Compound & Space group & Case & Functional & Remark & Result \\
\hline
Y8P3Te3S & R-3m & - & r2SCAN+rVV10 & - & imaginary part of the dielectric constant due to interband transitions at 0.5 eV 45; imaginary part of the dielectric constant due to interband transitions at 0.75 eV 22; imaginary part of the dielectric constant due to interband transitions at 1 eV 11; imaginary part of the dielectric constant due to interband transitions at 1.25 eV 9.5; imaginary part of the dielectric constant due to interband transitions at 1.5 eV 6.5; imaginary part of the dielectric constant due to interband transitions at 2 eV 6.6 \\
ZnRhF5 & C2/c & F vacancy, site 4e at 0 0.12 0.25 & DD-RSH-CAM & - & (0/+) donor level above the valence band 0.13 eV; (0/+) donor level below the conduction band 6.51 eV; (-/0) acceptor level above the valence band 3.91 eV; (-/0) acceptor level below the conduction band 2.73 eV \\
BaSr2Ga2Ge2 & Immm & - & DFT-r2SCAN & - & ρa(300 K) 50 uOhm cm; ρb(300 K) 88 uOhm cm; electrical resistivity along the c axis at 300 K 700 uOhm cm \\
Li2AgNpCl8 & P-1 & - & r2SCAN+U & - & energy above the hull (EAH) 21 meV per atom; crystal density 3.33 g/cc \\
YAlTeO6 & P-31c & N on O's site & r2SCAN with HSE06 band edges & further charges may be stable & ZPL for capture of a valence-band hole (initial charge state -1) 3.05 eV; relaxation energy E_rel (hole capture, initial charge -1) 1.22 eV; mean phonon energy of the q → q + 1 hole-capture transition with q = -1 61 meV; lower limit on the Huang–Rhys factor for hole capture by a center of charge -1 20.0; classical energy barrier for hole capture by multiphonon emission at charge -1 0.69 eV; PL peak position for radiative hole capture by the -1 charge state 1.84 eV \\
BiFeO4 & I41md & - & DFT-HSE06 & - & theoretical minimum direct band gap 1.36 eV; crystal density 7.60 g/cc; ΔE vs. competing phases 99 meV per atom \\
Ga4V2O9 & P-3c1 & for T = 600 K & r2SCAN+U & - & 50% quantile of the κL-weighted phonon frequency distribution 82 cm⁻¹; 90% quantile of the κL-weighted phonon frequency distribution 227 cm⁻¹ \\
tetragonal Hf5Te4(100)/rhombohedral zinc metatitanate (10-14) stack & - & - & r2SCAN+rVV10 & this method failed a lab check: work of separation & work of separation W_sep 0.80 J m-2 \\